Simulation summary

Crystal & Symmetry & Theory & Result \\
\hline
AgRu₂Zr₃ & P4/mmm, no. 123 & r²SCAN & interband ε2 (3 eV) 14; interband ε2 (5 eV) 10 \\
Ge₂LaMgPt & I4̄m2, no. 119 & r²SCAN & energy of formation -0.89 eV per atom \\